DFT results

monoclinic La16Mo7TeO48 (space group Cm) by HSEsol => total magnetization per formula unit 0.00 μ_B
Cd4LaGd3Pd8 (space group Pm-3m) by r2SCAN (remark: another spin order may be lower) => total magnetization per formula unit 21.91 μ_B
tetragonal AlNOF4 (space group P4bm) by r2SCAN+rVV10 => total magnetization per formula unit 0.00 μ_B
Mn3Ge (space group Pm-3m) by PBEsol+SOC (remark: other calculations of this phase find no net moment) => total magnetization per formula unit 5.01 μ_B
orthorhombic Nd3BiO4Cl4 (space group Pmm2) by HSE06 (remark: 4f moments left out) => total magnetization per formula unit 0.00 μ_B
orthorhombic Si3P2 (space group Imma) by r2SCAN => total magnetization per formula unit 0.00 μ_B
tetragonal Tl2Cu7Mg16Al7Se32 (space group P-42m) by r2SCANh => total magnetization per formula unit 0.00 μ_B
orthorhombic chromium sulfide bromide (space group Pmmn) by LDA (VWN) => total magnetization per formula unit 3.0 μ_B
KNiO (space group C2/m) by r2SCAN+rVV10 => total magnetization per formula unit 0.00 μ_B
orthorhombic Sc2FeNiGa4 (space group Amm2) by r2SCAN => total magnetization per formula unit 2.14 μ_B
cubic La4MgPd (space group F-43m) by PBEsol => total magnetization per formula unit 0.00 μ_B
trigonal Nb3Mn5Co3Zn (space group P3m1) by PBEsol (remark: another spin order may be lower) => total magnetization per formula unit 1.11 μ_B